Simulation summary

We ran r²SCAN on orthorhombic Mg2Pt5Sb [Pbam, #55] and found that its Sb quadrupolar coupling magnitude is 102 MHz and its highest ν_NQR(Sb) is 30.3 MHz.
When orthorhombic BaPRhSr [Amm2, #38] is calculated with r2SCAN+rVV10, the Sr quadrupolar coupling magnitude is 37.7 MHz, the highest ν_NQR(Sr) is 6.11 MHz, the Vzz(Rh) is -22.5 ×10²¹ V/m², the ηQ(Rh) is 0.09, the Vzz(P) is -1.99 ×10²¹ V/m² and the ηQ(P) is 0.06.
We ran r2SCAN+rVV10 on Ba2SrZn2Ge2 [R-3m] and found that its Sr quadrupolar coupling magnitude is 7.97 MHz, its highest ν_NQR(Sr) is 1.33 MHz, its Vzz(Zn) is 8.41 ×10²¹ V/m², its ηQ(Zn) is 0.00, its Zn quadrupolar coupling magnitude is 24.8 MHz and its highest ν_NQR(Zn) is 7.44 MHz.
When orthorhombic Ga2InSc8 [Immm, #71] is calculated with r²SCAN, the Ga quadrupolar coupling magnitude is 20.0 MHz and the highest ν_NQR(Ga) is 11.3 MHz.